First-principles data

Compound & Symmetry & System & Functional & Remark & Conduction-band effective mass [mₑ] \\
\hline
CaGa$_2$O$_6$Te & C2/c & - & r²SCAN & - & 1.70 \\
CO2 & P42/mnm & at 0.5 GPa & SCAN+rVV10 & - & 0.73 \\
CoH$_6$Y & R$\bar{3}$m & - & r²SCAN & - & 0.68 \\
BaCuScTe$_3$ & P2$_1$/m & - & HISS+SOC & - & 0.45 \\
Al7Sb5As2 & R3m & +2% biaxial strain in the (0001) plane, other dimensions held & TASK & - & 0.24 \\
Gd4O4Se3 & Amm2 & - & r²SCAN & - & 0.24 \\
AmKNaNbO$_5$ & P4/nmm & - & r²SCAN & - & 11.00 \\
AuCdKSe$_2$ & P2/c & - & r²SCAN & - & 0.36 \\
hafnia & Pbcn & -0.75% uniaxial strain along [001] & MS-PBEl & - & 1.00 \\
CsNpO$_6$U & Imma & - & r²SCAN & - & 26.00 \\
Rh$_2$S$_3$Sn$_3$ & R$\bar{3}$ & - & r²SCAN & - & 1.30 \\
PuRb$_2$Se$_4$Y & P2/m & - & r2SCAN+rVV10 & - & 10.00 \\
CaTlSbBr2F4 & C2 & - & TASK & doubtful & 0.86 \\
Bi$_6$S$_2$Se$_4$Te$_3$ & C2/m & - & r2SCAN+D3(BJ) & - & 0.17 \\
AgBr$_4$CuLi$_2$ & Pmn2$_1$ & - & r2SCAN+rVV10 & - & 0.33 \\
ordered Zn$_{0.5}$Hg$_{0.5}$S & P2$_1$/m & - & DFT-LDA & - & 0.16 \\
ordered AlSiAs$_{0.5}$P$_{0.5}$ & Cm & - & AM05 & doubtful & 0.34 \\
CFN & Imm2 & at 1 GPa & rSCAN & - & 0.76 \\
Cl$_6$CoMnRb$_2$ & R$\bar{3}$m & - & r2SCAN+U & - & 25.00 \\
Mg2V2O7 & P-1 & -1% uniaxial strain along [010] & HSE & doubtful & 4.48 \\
HfLu$_2$MgO$_6$ & R3 & - & mBEEF & - & 0.52 \\
CaAl2B28 & P1 & - & r²SCAN & - & 0.93 \\
GaO$_3$Sc & P6$_3$/mmc & - & r²SCAN & - & 0.41 \\
ordered Na$_{0.5}$Li$_{0.5}$InO$_2$ & I$\bar{4}$ & - & r²SCAN & - & 0.33 \\